Calculated properties

La$_{2}$PS (10$\bar{1}$4) (#166)
functional: r2SCAN
adsorption energy of whole H2 in r2SCAN: -0.12 eV

Cu$_{3}$Au(111)/monolayer WSi$_{2}$N$_{4}$
functional: r²SCAN+rVV10
unrelaxed work of separation: 0.439 J/m²
spacing: 3.22 Å
work function of the contact: 5.03 eV
change of vacuum level on adding the sheet: -0.807 eV

La$_{4}$CO$_{3}$ (#65)
functional: r2SCAN
interband ε2 (0.5 eV): 9.0
interband ε2 (0.75 eV): 3.7
interband ε2 (1 eV): 1.7
interband ε2 (1.25 eV): 1.0
interband ε2 (1.5 eV): 2.1
interband ε2 (2 eV): 3.9

thallium terbium telluride (TlTbTe$_{2}$) (#166)
functional: r²SCAN and r²SCAN+rVV10
static permittivity: 20.4

tetrabasic lead sulfate (Pb$_{5}$O$_{8}$S)
functional: r2SCAN
nearest neighbours (S–O): 1.47 Å
nearest neighbours (Pb–O): 2.19 Å

MgHo$_{2}$GeO$_{6}$ (1 0 0) (#29)
functional: HSE06, as a correction to r²SCAN
remark: about 0.4 eV less on a face of like energy; 4f levels left out
surface electron affinity by HSE06: 2.33 eV
surface ionisation energy by HSE06: 7.11 eV

rock-salt MgO(100) with a tetragonal Zr$_{3}$Te(100) overlayer
functional: r²SCAN+rVV10
shortest distance across: 2.22 Å

Y6Al2SiS14 (P3), at 600 K
functional: r2SCAN
lattice thermal conductivity within one 100 nm grain (a): 0.89 W/(m K)
lattice thermal conductivity within one 100 nm grain (b): 0.89 W/(m K)
lattice thermal conductivity within one 100 nm grain (c): 0.94 W/(m K)